[GGA-PBEsol] Cu₃Ga₂Zn (P4/mmm, no. 123): unit cell volume (Z = 1) = 77.46 Å³, volume per atom = 12.91 Å³
[r²SCAN] AuLi₂Sb (F4̄3m, no. 216): unit cell volume (16 atoms) = 281.6 Å³, volume per atom = 17.60 Å³